Calculated properties

CuRb2S4V (Fddd, no. 70); hybrid DFT (HSE06); calculated least direct gap 2.59 eV
MgO4Sn3 (Cm, no. 8), uniaxial [001] strain of +2.4%; r2SCAN+rVV10; lowest optical phonon at the zone centre (negative if imaginary) 24.03 cm⁻¹
Ru2FeSi (Fm-3m), double counting: fixed, kelvin: 600; PBEsol+DMFT at 600 K with a fixed double counting, paramagnetic; paramagnet's gap by DMFT 0.0 eV; paramagnet's largest lasting local moment along one axis by DMFT 2.7 μB; largest instantaneous local moment along one axis by DMFT 2.88 μB
H6Li2Ni (Fm-3m, no. 225); hybrid DFT (HSE06); calculated least direct gap 5.07 eV
Be3P2 (P4_2/nmc, no. 137); DFT (r2SCAN); density 2.24 g/cm³; energy above competing phases -86 meV/atom; cohesive energy 3.96 eV/atom [lab value: Be3P2 (Mn2O3 type, Ia-3): density 2.234 g/cm³]
Li3S (P6_3/m, no. 176); time-dependent LDA; main peak of electron energy loss by TDDFT 15.8 eV
Mg2STe (P3m1, no. 156), biaxially strained by +2.4% in the (11-20) plane; PBEsol0; calculated smallest direct gap 2.614 eV
LiMnSe2 (P3m1, no. 156); DFT (r2SCAN); root-mean-square Fermi velocity 3.42 10⁵ m/s; excess of the majority spin's squared plasma frequency over the minority's 6.1 eV²
(1 0 0) Ge2LaPd2 surface (I4/mmm, no. 139), 8.8 Å thick; DFT (r2SCAN); density of states within about 0.2 eV of the Fermi level 0.596 states/eV per atom
Co2Li (Fd-3m, no. 227); DFT (PBE); density 5.48 g/cm³; cohesive energy 3.72 eV/atom; states at Fermi level 0.83 per eV per atom
Al2PdRh (P4/mmm, no. 123); DFT (r2SCAN); density 7.97 g/cm³; energy above competing phases 54 meV/atom; cohesive energy 5.17 eV/atom; states at Fermi level 0.41 per eV per atom
NaCd2SbTe (P-3m1); DFT (r2SCAN); density 5.44 g/cm³; energy above competing phases -5 meV/atom; cohesive energy 2.11 eV/atom